Computed values

[r2SCAN with HSE06 band edges] ZrHfCa₂O₆ (P2₁/c, #14), v_Zr, growth conditions most conducive to defect formation: formation energy at the VBM for charge state +4 = 1.29 eV, formation energy at the VBM for charge state +3 = 3.09 eV, formation energy at the VBM for charge state +1 = 5.62 eV, formation energy at the VBM for charge state 0 = 7.11 eV, formation energy at the VBM for charge state -1 = 9.23 eV, formation energy at the VBM for charge state -2 = 11.19 eV
[r2SCAN with HSE06 band edges] RbNaZn2P2 (P-3m1), Na vacancy, in the growth that favours it most: formation energy at the VBM for charge state 0 = 1.44 eV, formation energy at the VBM for charge state -1 = 1.48 eV
[r2SCAN+rVV10 with HSE06 band edges] NbAg₃Se₂S₂ (Cmm2, #35), Hᵢ, growth conditions most conducive to defect formation: formation energy at the VBM for charge state +1 = 1.06 eV, formation energy at the VBM for charge state 0 = 2.11 eV, formation energy at the VBM for charge state -1 = 3.46 eV
[r2SCAN with HSE06 band edges] GaIr₂Nb₂Sb (I-42d, #122), N_Sb, growth conditions most conducive to defect formation: formation energy at the VBM for charge state -2 = 7.58 eV